DFT results

1. Ca3Fe7Si6O24 [P1]: r²SCAN+U E_hull 25 meV/atom, D_calc 4.17 g/cm^3
2. YNMO [No. 12]: r²SCAN+U E_hull 54 meV/atom, D_calc 5.92 g/cm^3
3. bismuth diselenide [No. 12]: r²SCAN+rVV10 E_hull 41 meV/atom, cohesive energy 2.97 eV/atom, D_calc 7.27 g/cm^3, E_form (SOC) -0.246 eV/atom
4. olivine-type Ca₂Se₄Si: r²SCAN+rVV10 E_hull 8 meV/atom, cohesive energy 4.41 eV/atom, D_calc 3.61 g/cm^3
5. FeH₂Li₂O₁₀P₂V [No. 2]: r²SCAN+U E_hull 1 meV/atom, D_calc 3.26 g/cm^3
6. Ba₂Ir₄Si₅ [No. 63]: DFT-r2SCAN E_hull 42 meV/atom, cohesive energy 5.92 eV/atom, D_calc 9.40 g/cm^3, E_form (SOC) -0.818 eV/atom
7. Al₄Mn₃O₁₂Y [No. 204]: r²SCAN+U E_hull 3 meV/atom, D_calc 4.98 g/cm^3
8. Au₂CsO₂Rb [No. 38]: r²SCAN+rVV10 E_hull 72 meV/atom, cohesive energy 3.36 eV/atom, D_calc 6.36 g/cm^3, E_form (SOC) -0.864 eV/atom
9. As₂KO₈Ta [No. 12]: DFT-r2SCAN E_hull 2 meV/atom, cohesive energy 5.10 eV/atom, D_calc 4.34 g/cm^3, E_form (SOC) -1.991 eV/atom
10. Cl₄I₂MoRb₂ [No. 139]: r²SCAN+U+rVV10 E_hull 84 meV/atom, D_calc 3.77 g/cm^3, E_form (SOC) -1.424 eV/atom
11. CsSrSbBr6 [P312]: r²SCAN+rVV10 E_hull 75 meV/atom, cohesive energy 3.13 eV/atom, D_calc 3.61 g/cm^3, E_form (SOC) -1.524 eV/atom
12. CeCl₈Pb₂ [No. 12]: r²SCAN+rVV10 E_hull 52 meV/atom, cohesive energy 3.70 eV/atom, D_calc 4.30 g/cm^3, E_form (SOC) -1.735 eV/atom
13. P₂S₇ [No. 2]: r²SCAN+rVV10 E_hull 0.0 meV/atom, cohesive energy 3.36 eV/atom, D_calc 2.22 g/cm^3
14. Ba2PmUO6 [Fm-3m]: r²SCAN+U (remark: 4f levels left out) E_hull 0.0 meV/atom, D_calc 7.12 g/cm^3, μ_net without 4f moments 0.00 μB per formula unit
15. Mg₁₄O₁₆TiV [No. 123]: r²SCAN+U E_hull 49 meV/atom, D_calc 3.80 g/cm^3
16. BF₅Mn [No. 15]: r²SCAN+U E_hull 15 meV/atom, D_calc 2.91 g/cm^3
17. Cs2RbInP2 [Ibam]: r²SCAN+rVV10 E_hull 0.0 meV/atom, cohesive energy 2.57 eV/atom, D_calc 4.15 g/cm^3
18. Dy3TaO7 [C2221]: DFT-r2SCAN (remark: 4f levels left out) E_hull 0.0 meV/atom, D_calc 8.89 g/cm^3, E_form (SOC) -3.728 eV/atom
19. KFeInF6 [C2/c]: r²SCAN+U E_hull 33 meV/atom, D_calc 3.57 g/cm^3
20. F₆HgNa₂ [No. 58]: DFT-r2SCAN E_hull 20 meV/atom, cohesive energy 2.79 eV/atom, D_calc 4.20 g/cm^3, E_form (SOC) -1.925 eV/atom
21. cadmium sulfide [No. 87]: r²SCAN+rVV10 E_hull 136 meV/atom, cohesive energy 2.85 eV/atom, D_calc 4.02 g/cm^3 [experiment: CdS (P63mc): cohesive energy = 2.85 eV per atom (Born-Haber cycle), density = 4.84 g/cm³ (300 K)]
22. SrCaSi [P4/nmm]: DFT-r2SCAN E_hull 60 meV/atom, cohesive energy 3.34 eV/atom, D_calc 2.57 g/cm^3
23. AgCoO₄Pt [No. 74]: r²SCAN+U E_hull 57 meV/atom, D_calc 8.84 g/cm^3, E_form (SOC) -0.799 eV/atom
24. BrCl₂Nd [No. 11]: r²SCAN+rVV10 (remark: 4f levels left out) E_hull 0.0 meV/atom, D_calc 4.63 g/cm^3